{"compound": "HfNb5Pd2", "space_group": "Immm", "method": "r2SCAN+SOC", "unit cell volume (Z = 2) [Å³]": 280.6}
{"compound": "SiP2O7", "space_group": "No. 14", "method": "PBEsol", "unit cell volume (20 atoms) [Å³]": 189.6}
{"compound": "L10 PtNi", "method": "EAM (force field)", "unit cell volume (2 atoms) [Å³]": 25.22}
{"compound": "ZrHfCa2P4", "space_group": "No. 10", "method": "PET-MAD-S 1.6 (machine-learned potential)", "unit cell volume (8 atoms) [Å³]": 169.0}